At the r2SCAN with spin–orbit coupling level, n-type carriers in Mg2B24C (#118) shows a Seebeck coefficient S at T = 300 K and doping concentration 1e+18 cm⁻³ of -451 uV/K, a Seebeck coefficient S at T = 300 K and doping concentration 1e+19 cm⁻³ of -258 uV/K, a Seebeck coefficient S at T = 300 K and doping concentration 1e+20 cm⁻³ of -100 uV/K and a Seebeck coefficient S at T = 300 K and doping concentration 1e+21 cm⁻³ of -38 uV/K.

According to r2SCAN+rVV10, BaSrCa2Sb2O (#107) (for T = 300 K) has a heat-carrier mean free path (median) of 35 nm, a median heat-carrier speed of 2.4 km s⁻¹ and a median relaxation time τ of the heat carriers of 15 ps.